Computed values

With r²SCAN, we obtain for BaGe2As2 [No. 105] a magnetic moment of 0.00 μB per formula unit.